1. ordered Ge0.1875Si0.8125 [P1]: r²SCAN (remark: signs depend on the cell's orientation) piezoelectric coefficient e31 0.00 C/m2, piezoelectric coefficient e32 0.00 C/m2, piezoelectric coefficient e33 0.00 C/m2, piezoelectric coefficient e34 0.00 C/m2, piezoelectric coefficient e35 0.00 C/m2, piezoelectric coefficient e36 0.00 C/m2
2. Zr15VO32 [P1]: r2SCAN+U and HSE06 (remark: signs depend on the cell's orientation) piezoelectric coefficient e11 -0.16 C/m2, piezoelectric coefficient e12 -0.15 C/m2, piezoelectric coefficient e13 -0.13 C/m2, piezoelectric coefficient e14 -0.14 C/m2, piezoelectric coefficient e15 0.16 C/m2, piezoelectric coefficient e16 -0.26 C/m2
3. K6MnTe4 [P63mc]: r2SCAN+rVV10 and HSE06 (remark: signs depend on the cell's orientation) piezoelectric coefficient e15 0.02 C/m2, piezoelectric coefficient e31 0.13 C/m2, piezoelectric coefficient e33 -0.40 C/m2